DFT results

- MnP-type nickel monosilicide (Pnma, #62): SevenNet-l3i5 (machine-learned potential) volume of the unit cell 97.53 Å³, number of atoms in the cell 8, volume per atom 12.19 Å³
- hexagonal Ti2Sn (P63/mmc, #194): rMS-RPBEl unit cell volume (Z = 2) 109.6 Å³, volume per atom 18.27 Å³
- MgZnTe2 (R3m): PET-OMat-S (machine-learned potential) unit cell volume (hexagonal axes, 12 atoms) 384.5 Å³, volume per atom 32.04 Å³
- orthorhombic Ta5Au (Cmmm, #65): DFT-PBEsol unit cell volume (12 atoms) 209.2 Å³